We ran PET-OMat-S+D3(BJ) (machine-learned potential) on BiScCl₆ (R3̄, No. 148) and found that its unit-cell volume (hexagonal axes, Z = 3) is 622.7 Å³ and its volume per atom is 25.95 Å³.
We ran PET-OMAD-S (machine-learned potential) on TiPdAu₆ (C2/m, No. 12) and found that its unit-cell volume (Z = 2) is 261.3 Å³.
We ran r2SCAN+D3(BJ) on CaCd₂ZnSe₄ (R3m, No. 160) and found that its unit-cell volume (hexagonal axes) is 677.6 Å³, its number of formula units Z is 3 and its volume per atom is 28.23 Å³.
When LuTe₂ (P3̄m1, No. 164) is calculated with rev-vdW-DF2, the unit-cell volume (3 atoms) is 96.60 Å³ and the volume per atom is 32.20 Å³.
When Ba2H2O2ClBr (P3m1) is calculated with DFT-PBEsol, the unit-cell volume (Z = 1) is 176.2 Å³.
We ran MS2 on MgSc₂In (Pmmm, No. 47) and found that its unit-cell volume (4 atoms) is 89.57 Å³.
We ran DFT (r2SCAN) on PdPt₃S₄ (Fmmm, No. 69) and found that its unit-cell volume (Z = 4) is 599.0 Å³ and its volume per atom is 18.72 Å³.
We ran DFT (r2SCAN) on antiperovskite Ca₃PbO (Pm3̄m, No. 221) and found that its unit-cell volume (5 atoms) is 113.8 Å³ and its volume per atom is 22.76 Å³.
When Zr2VN3 (Immm) is calculated with DFT (r2SCAN), the unit-cell volume is 135.8 Å³ and the number of formula units Z is 2.
We ran r2SCAN+rVV10 on Li2CeP2 (P-3m1) and found that its unit-cell volume is 98.40 Å³ and its number of formula units Z is 1.
We ran PW91 on MgZn₃O₄ (Amm2, No. 38) and found that its unit-cell volume (16 atoms) is 205.7 Å³.
We ran DFT (r2SCAN) on fluorite-type BaF₂ and found that its unit-cell volume is 237.7 Å³ and its number of formula units Z is 4.